First-principles data

ErCuAl [#189] | r2SCAN | g(E_F): 0.58 per eV per atom
ScWCr4 [#216] | r2SCAN | g(E_F): 0.54 per eV per atom
Y2Ru5GeB2 [#127] | r2SCAN | g(E_F): 0.72 per eV per atom
MoRu6Ga5 [#71] | r2SCAN | g(E_F): 0.30 per eV per atom
HgTaS2 [R-3m] | r²SCAN+rVV10 | g(E_F): 0.41 per eV per atom
Ba2Pt3Sn4Ge [#115] | r2SCAN | g(E_F): 0.43 per eV per atom
Y3Au2Sn4 [#12] | r2SCAN | g(E_F): 0.42 per eV per atom
Hf3Pt2CuZn3 [#189] | r2SCAN | g(E_F): 0.60 per eV per atom
ScRh2B3 [#63] | r2SCAN | g(E_F): 0.27 per eV per atom
Sc8AsP3Te4 [#166] | r2SCAN | g(E_F): 0.45 per eV per atom
SrCu2GeSi [#107] | r2SCAN | g(E_F): 0.31 per eV per atom
ScNiPb [#189] | r2SCAN | g(E_F): 0.29 per eV per atom
NbRu5Ga4 [P4/mmm] | r2SCAN | g(E_F): 0.57 per eV per atom
Y6Ir2AuTe3 [#12] | r²SCAN+rVV10 | g(E_F): 0.45 per eV per atom
Zr6FeCo [#38] | r2SCAN | g(E_F): 0.84 per eV per atom
Ba2TmCu3O7 [Pmmm] | r2SCAN | g(E_F): 0.19 per eV per atom
Sc4ZnGa3 [#166] | r2SCAN | g(E_F): 0.45 per eV per atom
Sc2Ru5InSi2 [#127] | r2SCAN | g(E_F): 0.63 per eV per atom
LaCuAsP [#139] | r2SCAN | g(E_F): 0.19 per eV per atom
Nb4WMn5 [P4/mmm] | r2SCAN | g(E_F): 0.37 per eV per atom
CaSn2Ge [#123] | r2SCAN | g(E_F): 0.29 per eV per atom
Li4Ba3Bi4 [#71] | r²SCAN+rVV10 | g(E_F): 0.14 per eV per atom
LaCoAl [P21/c] | r2SCAN | g(E_F): 0.59 per eV per atom
KNa3Zn2Ge2 [#6] | r2SCAN | g(E_F): 0.022 per eV per atom
NdNiSb2 [#129] | r2SCAN | g(E_F): 0.57 per eV per atom
V2Mo [#139] | r2SCAN | g(E_F): 1.21 per eV per atom
SrRu4P3 [#123] | r2SCAN | g(E_F): 0.64 per eV per atom
Pd7GeP2 [#139] | r2SCAN | g(E_F): 0.54 per eV per atom
Ba4CaMg [P4/mmm] | r2SCAN | g(E_F): 0.95 per eV per atom
Ti5AuSb3 [#193] | r2SCAN | g(E_F): 0.43 per eV per atom
Y6CuTe2 [P-62m] | r²SCAN+rVV10 | g(E_F): 0.78 per eV per atom
Lu6Ni2Ga [#71] | r2SCAN | g(E_F): 0.70 per eV per atom